DFT results

[DFT (r2SCAN)] indium monotelluride-II: optical transmission window width above the lowest-energy plasmon = 0.08 eV, width of the photon-energy interval showing hyperbolic behaviour = 0.00 eV, C* value in CIELAB colour space = 14, color coordinate L* = 74, a* value = -11, yellowness (b*) = -9
[DFT (r2SCAN)] Hf2MgN3 in Pnma: optical transmission window width above the lowest-energy plasmon = 1.02 eV, width of the photon-energy interval showing hyperbolic behaviour = 0.00 eV, C* value in CIELAB colour space = 47, color coordinate L* = 61, a* value = 21, yellowness (b*) = 42